We ran PBEsol on FeCo2Pb in Fm-3m and found that its density of states within about 0.2 eV of the Fermi level is 1.329 states/eV per atom, its mean Fermi velocity is 1.807 10⁵ m/s, its spin polarisation near the Fermi level is -72.24 %, its shear modulus (Hill average) is 34.04 GPa, its Young's modulus (Hill average) is 95.41 GPa and its elastic constant C11 is 183.7 GPa. We ran r²SCAN on AgInSn in Ima2, No. 46 and found that its interband ε2 (3 eV) is 10 and its interband ε2 (5 eV) is 2.6. We ran r²SCAN on a (211)-oriented CoZnInGa surface in P42nm, No. 102 (nonmagnetic calculation) and found that its surface energy is 1.26 J/m2. We ran r²SCAN on Mn4GeC2As in P-6m2, No. 187 and found that its plasma frequency is 3.01 eV, its rms Fermi velocity is 3.48 ×10⁵ m/s, its resistivity times mean free path is 20.6 ×10⁻¹⁶ Ω m², its lowest plasma frequency is 2.33 eV, its highest plasma frequency is 3.30 eV and its resistivity times mean free path along best axis is 17.5 ×10⁻¹⁶ Ω m². When GaAlO3 in Pna21, No. 33 is calculated with r²SCAN, the highest phonon frequency is 852 cm-1, the highest longitudinal phonon frequency at gamma is 852 cm-1, the mean phonon frequency is 438 cm-1, the Debye temperature of the mean phonon frequency is 841 K, the widest phonon gap is 0 cm-1 and the zero point energy is 81.5 meV/atom. When Ba2AgTe4 in P-4m2, No. 115 is calculated with r2SCAN+rVV10, the interband ε2 (0.5 eV) is 14, the interband ε2 (0.75 eV) is 4.8, the interband ε2 (1 eV) is 2.3, the interband ε2 (1.25 eV) is 2.4, the interband ε2 (1.5 eV) is 0.75 and the interband ε2 (2 eV) is 0.45. We ran r²SCAN on a (10-10)-oriented Co2Ga2Sn surface in P-3m1, No. 164 (top layer Sn, then CoGa and, on the other side, top layer CoGa, then CoGa) and found that its mean surface energy is 1.14 J/m² and its mean tensile surface stress averaged over directions is 1.5 N/m. When a ReO3 contact on AlGaSb2(001) is calculated with r²SCAN, the interface energy is -2.64 J/m². When CsCN5 in P21/c, No. 14 is calculated with r²SCAN, the energy above hull is 244 meV/atom, the cohesive energy is 4.58 eV/atom and the density is 3.11 g/cm³. When YRh2Si in P63/mmc is calculated with r²SCAN, the bulk modulus is 168 GPa. We ran r2SCAN+rVV10 on a (103)-oriented Ag2MgGeSe4 surface in I-4, No. 82 (top layer Se, then Mg and, on the other side, top layer Ge, then Se and Ag) and found that its mean surface energy is 0.59 J/m² and its mean tensile surface stress averaged over directions is 0.0 N/m. We ran PBEsol on the (11-20) surface of Nb4B2SnAs in P-6m2 (8.3 Å film) and found that its work function is 3.99 eV. We ran r²SCAN on Ni2GaSi in Fm-3m, No. 225 and found that its volume is 11.4 Å³/atom. We ran rVV10 on C10H8Br2F2N2Pd in P-1, No. 2 (0.5 GPa) and found that its theoretical smallest direct gap is 1.877 eV. When BeSiO3 in Ibam, No. 72 (temperature: 300) is calculated with r²SCAN, the lattice thermal conductivity along c at 300 K by the Boltzmann equation in r2SCAN is 30.15 W/(m K) and the ratio of the lattice thermal conductivity to the linear expansion at 300 K in r2SCAN is 8.78 MW/m. When C20H24N2O6 in P-1, No. 2 is calculated with r2SCAN+rVV10, the distance to the next valence band is 0.19 eV. When ZrPt9Sn2 in P4/mmm, No. 123 is calculated with r²SCAN, the reflectance (450 nm) is 60 %, the reflectance (550 nm) is 61 %, the reflectance (633 nm) is 60 % and the reflectance (650 nm) is 58 %. We ran OFR2 on the neutral Ca vacancy (V_Ca) in CaAu in Cmcm, No. 63 (24-atom host supercell, Au-rich regime) (remark: doubtful: it includes the strain energy of another functional's geometry) and found that its formation energy is 0.79 eV. When Au3In2Bi2 in C2/m, No. 12 is calculated with r2SCAN+rVV10, the shear modulus is 11.9 GPa, the Young's modulus is 33.3 GPa, the Poisson ratio is 0.40, the density is 11.9 g/cm³, the hydrostatic bulk modulus is 52.2 GPa and the universal anisotropy index is 4.3. When the (100) surface of Na2Mn(NH2)4 in P21/c (ending in 2 H over half a plane of H, half a plane of N, N, half a plane of H and NaMn) is calculated with r²SCAN, the theoretical gap at face is 1.29 eV. When URhGa5 in P4/mmm, No. 123 ([100] axis strained uniaxially by +1.6%) is calculated with PBEsol, the lowest optical phonon at the zone centre (negative if imaginary) is 97.95 cm⁻¹. We ran r2SCAN+rVV10 on BaPd2Sb2 in I4/mmm, No. 139 and found that its bulk modulus is 76 GPa. When Fe2HfF8 in I-42m, No. 121 is calculated with r2SCAN+U, the field gradient Vzz (Fe) is 18.7 ×10²¹ V/m², the field gradient's asymmetry (Fe) is 0.27, the field gradient Vzz (Hf) is 13.8 ×10²¹ V/m², the field gradient's asymmetry (Hf) is 0.00, the quadrupole coupling size (Hf) is 1125 MHz and the highest NQR line (Hf) is 241 MHz. We ran rev-vdW-DF2 on LaHAt2 in R3m, No. 160 and found that its lowest optical phonon at the zone centre (negative if imaginary) is 53.20 cm⁻¹.